Within r²SCAN+rVV10, monoclinic Ni(H2PO2)2·6H2O (C2/c, No. 15) is found to have an average spin moment m_s per Ni site including the moments it induces of 2 Bohr magnetons.
triclinic AgGeF6 (P-1, No. 2) was studied in DFT-r2SCAN, where its average spin moment m_s per Ag site including the moments it induces equals 1 Bohr magnetons.
monoclinic TlCoGaF6 (C2, No. 5) was studied in r²SCAN+U, where its average spin moment m_s per Co site including the moments it induces equals 3 Bohr magnetons.
monoclinic NiPdGaF6 (C2/c, No. 15) was studied in r²SCAN+U, where its average spin moment m_s per Ni site including the moments it induces equals 2 Bohr magnetons and its average spin moment m_s per Pd site including the moments it induces equals 1 Bohr magnetons.
Within DFT-r2SCAN, monoclinic K2IrBr6 (C2/m, No. 12) is found to have an average spin moment m_s per Ir site including the moments it induces of 1 Bohr magnetons.
orthorhombic ZnFeSiO4 (Cmcm, No. 63) was studied in r²SCAN+U, where its average spin moment m_s per Fe site including the moments it induces equals 4 Bohr magnetons.
tetragonal Bi2NiO6 (P4_2/mnm, No. 136) was studied in r²SCAN+U, where its average spin moment m_s per Ni site including the moments it induces equals 2 Bohr magnetons.
monoclinic Fr5IrO6 (C2/m, No. 12) was studied in DFT-r2SCAN, where its average spin moment m_s per Ir site including the moments it induces equals 1.98 Bohr magnetons.